First-principles data

cubic perovskite PbRbCl<sub>3</sub> by DFT (PBE) => conventional cell volume 185.5 Å³, number of formula units Z 1